Calculated properties

At the DFT (r2SCAN) level, Ca2Ir4GaP3 (P-4m2) shows a n(P 3p) per atom summed over filled states of 3.6 and an occupied P 3p band centre relative to E_F of -5.35 eV.
According to DD-RSH-CAM, a lead-site vacancy (VPb) in laurionite-type lead hydroxyiodide has a transition level ε(+2/0) measured from the VBM of 0.76 eV, a transition level ε(+2/0) measured down from the CBM of 3.47 eV, a transition level ε(0/-2) measured from the VBM of 1.05 eV and a transition level ε(0/-2) measured down from the CBM of 3.18 eV.
According to DFT (r2SCAN), CaPt4Ga6 (P-6m2) has a free-carrier plasma frequency of 4.99 eV, a √⟨v_F²⟩ of 6.63 ×10⁵ m/s, a ρ_0λ product of 14.6 ×10⁻¹⁶ Ω m², a minimum plasma energy ħω_p of 3.98 eV, a largest principal plasma frequency of 6.56 eV and a product of resistivity and electron mean free path along the most favourable axis of 9.57 ×10⁻¹⁶ Ω m².
At the DFT (r2SCAN) level, ZrNbAs (I4/mmm) ((001) biaxial strain, ε = -1.6%) (remark: without LO-TO splitting) shows a highest phonon wavenumber at q = 0 (without LO–TO splitting) of 291 1/cm.
According to DFT (r2SCAN), Ba2RhO5 (Pnma) has a largest site-resolved magnetic moment of 1.14 μB, a μ_0M of 0.00 T and a FM stabilisation energy against the most favourable competing order of -17 meV per magnetic atom.
According to DFT (r2SCAN), the interface between Ni3Si and ZnTe(001) has an interfacial energy of 1.61 J m⁻².
According to DFT (r2SCAN), Lu6Nb2C7 (Fm-3m) has a bulk modulus K of 164 GPa.
At the DFT (r2SCAN) level, Sc4BiSe2 (Cmcm) shows a stiffness matrix element C44 of 28.8 GPa, a stiffness matrix element C55 of 37.8 GPa and a stiffness matrix element C66 of 57.3 GPa.
At the r2SCAN+rVV10 level, amorphous B52H23N15Si10 at 2.345 g/cm³ (remark: a learned potential made the glass) shows a minimum thermal conductivity κ_min at 300 K from the Cahill model of 1.9 W/mK, a Cahill–Pohl κ_min(T → ∞) of 3.4 W/mK, a longitudinal speed of sound of 10.9 km s⁻¹ and a shear wave speed of 6.32 km s⁻¹.
At the r2SCAN with HSE06 band edges level, Zr on Sc's site in Sc2S3 (C2/m) (site 4g at 0 0.33 0, in the growth that favours it most) shows a formation energy (charge +1, Fermi level at VBM) of -1.61 eV and a formation energy (charge 0, Fermi level at VBM) of 0.29 eV.
According to PET-OMat-S (machine-learned potential), ScAgZrS4 (Imma) has a polycrystalline shear modulus in the Voigt-Reuss-Hill approximation of 22.75 GPa, an E_VRH of 61.38 GPa, a ν_H of 0.349, a longitudinal wave velocity of the polycrystalline aggregate of 4.976 km s⁻¹, a shear sound speed (polycrystalline) of 2.398 km s⁻¹ and a θ_D from elastic constants of 285.1 K.
According to DFT (r2SCAN), Li3Pm2ErSe6 (C2/m) (remark: 4f levels left out) has a hull distance of 3 meV per atom and a ρ of 5.50 g/cm^3.
At the DFT (r2SCAN) level, the (110) facet of CrPt5 (P4/mmm) (slab thickness = 7.7 Å) (remark: doubtful) shows a specific surface energy of 2.00 J m⁻².
At the DFT (r2SCAN) level, Ni3RuGe2 (Pmc21) shows a bulk modulus K of 205 GPa.
According to r2SCAN+rVV10, Ce2Ag5CdTe6 (P1) has a largest site-resolved magnetic moment of 1.29 μB, a μ_0M of 0.09 T and a FM stabilisation energy against the most favourable competing order of 1 meV per magnetic atom.
According to r2SCAN+rVV10 with HSE06 band edges, the YSi2(101) [I41/amd]/NiF2(100) [P42/mnm] contact (remark: this method failed a lab check: a barrier's change between two metals on one substrate) has an E_c − E_F at the interface of 2.23 eV and an E_F − E_v at the interface of 3.76 eV.
At the DFT (r2SCAN) level, V2RhIr (Cmmm) shows a cell volume per atom of 13.6 A^3/atom.
At the DFT (r2SCAN) level, γ-molybdenum monocarbide shows a cell volume per atom of 10.3 A^3/atom.
At the r2SCAN shifted to the HSE06 gap level, KBa2PuO6 (P21/c) shows a refractive index n (λ → ∞) of 2.02, an ion-clamped dielectric constant of 4.07, a n at 589 nm of 2.10, a Δn (long-wavelength limit) of 0.022, an optical anisotropy Δn (589 nm) of 0.022 and an Abbe number of 16.
According to r2SCAN with HSE06 band edges, O vacancy in Ba5Pt2O9 (P321) (site 6g at 0.18 0.49 0.47, in the growth that favours it most) (remark: further charges may be stable) has a formation energy (charge +1, Fermi level at VBM) of 0.16 eV and a formation energy (charge 0, Fermi level at VBM) of 1.16 eV.
At the HSE06 + SOC level, holes in BaSr2As4 (Fdd2) shows a maximum PF/τ at 300 K of 12 ×10¹⁰ W/(m K² s), a maximum PF/τ at 600 K of 21 ×10¹⁰ W/(m K² s) and a maximum PF/τ at 900 K of 25 ×10¹⁰ W/(m K² s).
According to PBEsol+DMFT at 600 K with a fixed double counting, paramagnetic, Ti8VCo (P4/m) (double counting: fixed, bands: pbesol, kelvin: 600) has a paramagnetic DMFT band gap of 0.0 eV, a DMFT mass renormalization of 1.45, a DMFT Sommerfeld coefficient C_el/T per formula unit of 58.9 mJ/(mol K²), a largest screened local moment along one axis from paramagnetic DMFT of 1.37 μB and a largest equal-time local moment ⟨m_z²⟩^(1/2) from dynamical mean-field theory (DMFT) of 2.30 μB.
According to r2SCAN+DMFT at 600 K with a fixed double counting, Pd3Au8 (C2/m) has a magnetic-ion share of the DMFT DOS at the gap edge where that share is smaller (0 if gapless or if a wide band sets the gap) of 0.00 %.
At the r2SCAN+rVV10 level, non-crystalline Zr–Hf–Si–O (24 at.% Zr, 5.3 at.% Hf, 4 at.% Si and 66.7 at.% O) (remark: a learned potential made the glass) shows a mass density of 5.788 g/cm^3, a Young's modulus E of 137.460 GPa, a cation coordination number (mean) of 6.230, a mean bond distance of 2.093 Å and an energy of formation ΔE_f of -3.585 eV per atom.
According to r2SCAN with the RPA's correction, a neutral oxygen-site vacancy (VO) in cuprite copper(I) oxide has a RPA-corrected oxygen vacancy formation energy of 2.49 eV.
According to DFT (r2SCAN), Hf5Ga (Cmmm) has a hyperbolic bandwidth of 0.00 eV and a ⟨ε_2^inter⟩ (800–2500 nm) of 47.
At the r2SCAN+rVV10 level, a Sb2Te3(0001) [R-3m]/Na2Se(111) [Fm-3m] junction shows an interface separation energy of 0.25 J m⁻², a smallest cross-interface atomic separation of 3.23 Å and an interfacial dipole of 0.48 eV.
At the DFT (r2SCAN) level, Li3GaSiO5 (Pna21) shows a ratio of bulk to shear moduli (K/G) of 1.70, a v_l of 6.98 km s⁻¹, a shear wave velocity of 4.01 km s⁻¹, an average elastic wave velocity v_m of 4.45 km s⁻¹, a Debye temperature θ_D of 613 K and a minimum lattice thermal conductivity of 1.8 W/mK.
At the DFT (r2SCAN) level, La5Au3 (P63/mcm) shows an E_form of -0.66 eV per atom.
According to DFT (r2SCAN), V2Cr4Ge3C3 (C2/c) has a principal EFG component V_zz at the V site of 0.41 ×10²¹ V/m², an EFG asymmetry parameter η at the V site of 0.08, an absolute value of the nuclear quadrupole coupling constant of vanadium of 0.513 MHz and a frequency of the uppermost V NQR line of 0.110 MHz.
According to DFT (r2SCAN), crystalline NbWC2 on amorphous HfO2 with 7 O/nm² between them (remark: a learned potential made the glass; this method failed its lab check) has an effective workfunction Φ_eff of 4.522 eV.
At the PET-OMat-S (machine-learned potential) level, CrFeSi2 (Fm-3m) shows a lowest Γ-point phonon frequency excluding acoustic modes (imaginary reported as negative) of 188.4 1/cm.